[r²SCAN] ScSe2 (space group C2/m), at a temperature of 300 K: κph ∥ a = 4.8 W/(m K), phonon thermal conductivity along b = 4.3 W/(m K), c-axis lattice thermal conductivity = 5.4 W/(m K)
[r²SCAN] KZnP (space group P4/nmm): computed band gap = 0.62 eV
[r²SCAN] LaZnSbO (space group R-3m): G = 20.1 GPa, E-modulus = 55.1 GPa, transverse contraction ratio = 0.37, theoretical density = 6.42 g/cm³, hydrostatic bulk modulus = 70.9 GPa, AU = 6.2
[r2SCAN+U] BaZnMoF7 (space group P21/c) (remark: without scattering by spins): BTE-calculated LTC along the a axis at room temperature using r2SCAN+U = 1.32 W/(m K), b-axis κL at room temperature from the phonon BTE with r2SCAN+U = 1.40 W/(m K), phonon thermal conductivity in the c direction at room temperature from the BTE with r2SCAN+U force constants = 1.55 W/(m K), lattice thermal conductivity along the most conductive direction at room temperature (BTE, r2SCAN+U) = 1.56 W/(m K), average lattice thermal conductivity of the isotopically pure crystal at room temperature (BTE, r2SCAN+U) = 1.43 W/(m K)
[r2SCAN+rVV10 with HSE06 band edges] vanadium nitride (100)/ML WSi2N4 contact (remark: this method failed a lab check: a barrier's change between two contacts, against spectra): electron injection barrier = 0.685 eV, hole injection barrier = 2.01 eV
[r²SCAN] KNaCmNbO5 (space group P4/nmm): electron effective mass m* = 1.10 mₑ
[r2SCAN with HSE06 band edges] 3C-SiC (100)–HfRh3 interface (remark: this method failed its lab check): electron injection barrier = 0.59 eV, hole injection barrier = 1.64 eV
[r²SCAN] Cu6InGe (space group P-6m2): enthalpy of formation = 0.03 eV per atom
[r²SCAN] Cs2AgCuO4 (space group Amm2), (010)-oriented surface, 5.2 Å slab: E_vac − E_CBM = 1.82 eV
[MS1] RbNaMg2P2 (space group P4mm) (remark: doubtful): directionally averaged hole effective mass (harmonic mean) = 0.784 mₑ
[GGA-PBEsol] AuAg5 (space group P-62m): enthalpy of formation = -0.02 eV per atom
[r²SCAN] Ni3Pt (space group Cmcm): g(EF) = 1.11 per eV per atom
[r²SCAN] Ba3SnTa2O9 (space group P-3m1): Ta–O nearest-neighbor distance = 1.91 Å, Sn–O nearest-neighbor distance = 2.38 Å, Ba–O nearest-neighbor distance = 2.89 Å
[r2SCAN+rVV10] Ba3AlO (space group Pm-3m): interband ε2 at 0.5 eV = 27, interband ε2 at 0.75 eV = 10, interband ε2 at 1 eV = 9.2, interband ε2 at 1.25 eV = 9.3, interband ε2 at 1.5 eV = 11, interband ε2 at 2 eV = 9.1
[r2SCAN+U] ZnNiF6 (space group R-3), at a temperature of 300 K: κph ∥ a = 5.7 W/(m K), phonon thermal conductivity along b = 5.7 W/(m K), c-axis lattice thermal conductivity = 8.0 W/(m K)
[r²SCAN] NbMo7Ge4Si12 (space group P4/mmm): volume per atom = 13.9 Å³/atom
[r2SCAN+rVV10] La3CoBi (space group Pnma): g(EF) = 0.54 per eV per atom
[r2SCAN+rVV10 with HSE06 band edges] Cd3ZnTe4 (space group P-43m), Cd-site Li (Li_Cd), at the defect's most favorable μ limit: formation energy at the VBM for charge state +1 = 1.28 eV, formation energy at the VBM for charge state 0 = 0.89 eV, formation energy at the VBM for charge state -1 = 0.96 eV
[r²SCAN] YPd4Ge2 (space group P42/mnm): real part of the relative permittivity at 633 nm = -7.8, ε″(633 nm) = 14
[r²SCAN] NiRuTe4 (space group P21/c): electric field gradient Vzz at Ni = -2.33 ×10²¹ V/m², asymmetry parameter of the electric field gradient at Ni = 0.84, Ni quadrupolar coupling constant CQ (absolute value) = 9.11 MHz, max. NQR freq. (Ni) = 5.07 MHz, electric field gradient Vzz at Ru = -4.68 ×10²¹ V/m², asymmetry parameter of the electric field gradient at Ru = 0.20
[r²SCAN] Mg2Pd4Pt2B (space group I4/mmm): Pd 4d orbital occupancy per atom = 9.4, centroid of the occupied Pd 4d PDOS (EF = 0) = -2.78 eV, Pt 5d orbital occupancy per atom = 9.1, centroid of the occupied Pt 5d PDOS (EF = 0) = -3.02 eV, B 2p orbital occupancy per atom = 2.4, centroid of the occupied B 2p PDOS (EF = 0) = -5.10 eV
[r²SCAN] Ag2OF2 (space group C2/m): mean atoms-in-molecules (AIM) basin volume for Ag = 17.9 Å^3, mean atoms-in-molecules (AIM) basin volume for O = 13.4 Å^3, mean atoms-in-molecules (AIM) basin volume for F = 13.4 Å^3
[r²SCAN] LaAg3Al (space group I4mm), (100)-oriented surface, 6.4 Å slab: surface formation energy = 1.02 J/m²
[r²SCAN] ZrPd7Sb2 (space group I4/mmm): Pd–Sb nearest-neighbor distance = 2.69 Å, nearest-neighbour spacing d(Pd–Pd) = 2.82 Å, Zr–Pd nearest-neighbor distance = 2.82 Å
[r2SCAN+SOC] Ba2RhTeO6 (space group R-3m) (remark: The undoped crystal's own electrons and holes change the coefficient by 10 μV/K or more up to 10¹⁸ per cm³ at 900 K, and the second set's often at heavier doping and lower temperature too. Those values hang on the gap, and on giving electrons and holes the same relaxation time. r2SCAN usually makes a gap too narrow. HSE06 gives these bands a gap of 1.47 eV): thermoelectric power of the undoped crystal at 600 K = 534 uV/K, thermoelectric power of the undoped crystal at 900 K = 381 uV/K
[r²SCAN] NbGaGe (space group Cmcm): mean atoms-in-molecules (AIM) basin volume for Nb = 15.2 Å^3, mean atoms-in-molecules (AIM) basin volume for Ga = 15.9 Å^3, mean atoms-in-molecules (AIM) basin volume for Ge = 17.8 Å^3
[r²SCAN] Rb2CuRhCl6 (space group Fm-3m) (remark: without LO-TO splitting): highest phonon wavenumber at q = 0 (without LO–TO splitting) = 301 cm⁻¹
[r²SCAN] SrZn2O3 (space group Immm): cV(298 K) = 0.479 J/g·K
[optB88-vdW] Tl2CeP2S7 (space group P21/c): local spin moment on Ce = 0.96 μ_B
[LDA] Nb2Fe (space group P-3m1), on the lattice of Nb2Ru: density of states N(E) averaged over approximately EF ± 0.2 eV = 0.935 states/eV per atom, largest local spin magnetic moment μ_spin = 0.000 μ_B
[HSE06] PbLa4Se3 (space group I4/mmm): computed band-gap energy (incl. SOC) = 0.00 eV
[LAK] Nb6AlSn (space group Pm-3) (remark: doubtful: the cell and its end members may not have kept one structure): formation energy referenced to the Pm-3n phases of Nb3Al and Nb3Sn = 11.13 meV per atom